Calculated properties

Q: What does OFR2 give for Ge1 Ir1 Ti1 (P-6m2)?
A: The unit-cell volume is 44.51 Å³ and the number of atoms in the cell is 3.

Task: estimate the HSE06 result for Bi1 Cu1 Rb5 Sb1 (R3m).
Answer: unit-cell volume (hexagonal axes) 998.8 Å³ and number of atoms in the cell 24

Q: What does LDA give for YAsO3 (R3m)?
A: The unit-cell volume (hexagonal axes) is 246.9 Å³, the number of formula units Z is 3 and the volume per atom is 16.46 Å³.

Q: What does rigid-ion Morse (force field) give for O3 Sr1 Zr1 (Pnma)?
A: The unit-cell volume is 280.5 Å³ and the number of atoms in the cell is 20.

Task: estimate the r2SCAN result for Cu1 Mo1 Nb1 Ti1 (Pmmm).
Answer: unit-cell volume (16 atoms) 248.1 Å³ and volume per atom 15.50 Å³

Q: What does MACE-MPA-0 (machine-learned potential) give for Ag1 Cu1 Ir1 Mo1 (P3m1)?
A: The unit-cell volume is 60.73 Å³ and the number of formula units Z is 1.

Task: estimate the PBEsol result for Ti6NiAs2 (P-62m).
Answer: unit-cell volume (9 atoms) 136.4 Å³ and volume per atom 15.16 Å³

Task: estimate the PBEsol result for bcc Sr.
Answer: unit-cell volume (2 atoms) 102.5 Å³

Q: What does PBEsol give for Ag1 Cu1 S1 Si1 Te3 Zn1 (P1)?
A: The unit-cell volume is 200.2 Å³ and the number of formula units Z is 1.

Task: estimate the PBEsol result for Hf1 O8 Ti1 Zr2 (C222).
Answer: unit-cell volume 321.1 Å³ and number of formula units Z 2

Q: What does PBEsol give for C1 Ge1 Nb1 Sn1 (Pmm2)?
A: The unit-cell volume (4 atoms) is 77.09 Å³.

Q: What does PBE give for As2 Co1 Pt1 Sr1 (P2_1/c)?
A: The unit-cell volume (Z = 4) is 369.8 Å³ and the volume per atom is 18.49 Å³.

Q: What does r²SCAN+rVV10 give for F1 Nb3 O12 Sr5 (P6_3/m)?
A: The unit-cell volume is 688.4 Å³ and the number of formula units Z is 2.

Q: What does rSCAN give for Ag3 P1 Se4 (P-43m)?
A: The unit-cell volume (8 atoms) is 201.4 Å³.

Task: estimate the PBE result for C2 N3 Ti5 (C2/m).
Answer: unit-cell volume (20 atoms) 196.1 Å³

Q: What does PBEsol give for Ag5 Au4 In1 (C2/m)?
A: The unit-cell volume is 343.3 Å³ and the number of atoms in the cell is 20.

Q: What does PBEsol give for Al6 Co1 Ir1 Ni4 (I4mm)?
A: The unit-cell volume (24 atoms) is 287.7 Å³.

Q: What does r²SCANh give for Mn11RhSe12 (C2/m)?
A: The unit-cell volume is 950.9 Å³ and the number of atoms in the cell is 48.

Task: estimate the r2SCAN result for Y2Co14B (P42/mnm).
Answer: unit-cell volume 846.6 Å³ and number of formula units Z 4

Task: estimate the r²SCAN+rVV10 result for La6 Pt1 Te2 (P-62m).
Answer: unit-cell volume 277.6 Å³ and number of atoms in the cell 9

Task: estimate the r2SCAN result for As4 In7 P1 Sb2 (R3m).
Answer: unit-cell volume (hexagonal axes) 1258 Å³ and number of atoms in the cell 42

Q: What does PBE give for hcp Ir?
A: The unit-cell volume (2 atoms) is 29.21 Å³ and the volume per atom is 14.60 Å³.

Task: estimate the r²SCAN+rVV10 result for B1 Ni1 Sb2 (P-4m2).
Answer: unit-cell volume (Z = 20) 1449 Å³

Q: What does CHGNet 0.3.0 (machine-learned potential) give for Ge1 O8 Sr1 Ta2 (C2/m)?
A: The unit-cell volume is 376.8 Å³, the number of atoms in the cell is 24 and the volume per atom is 15.70 Å³.

Task: estimate the r2SCAN result for Co8 Ge1 Si3 (Pm) (remark: doubtful).
Answer: unit-cell volume 128.0 Å³, number of formula units Z 1 and volume per atom 10.67 Å³

Task: estimate the r2SCAN result for Rb2NaTiOF5 (I4mm).
Answer: unit-cell volume (Z = 2) 303.3 Å³

Q: What does SG4 give for Ba4 Cu1 (Pm-3m)?
A: The unit-cell volume (5 atoms) is 259.1 Å³.

Task: estimate the r2SCAN result for B2 RhAl (Pm-3m).
Answer: unit-cell volume 26.40 Å³ and number of formula units Z 1

Task: estimate the PBE result for Co1 Cu1 (P4/mmm).
Answer: unit-cell volume (2 atoms) 23.11 Å³

Task: estimate the MACE-MPA-0 (machine-learned potential) result for Rh5 Ru1 (Cmmm).
Answer: unit-cell volume (12 atoms) 169.4 Å³ and volume per atom 14.11 Å³

Task: estimate the r2SCAN result for Cs2Li4Br5Cl (I-42m).
Answer: unit-cell volume 699.9 Å³, number of atoms in the cell 24 and volume per atom 29.16 Å³

Q: What does r2SCAN give for WC-type TaC?
A: The unit-cell volume (Z = 1) is 23.10 Å³ and the volume per atom is 11.55 Å³.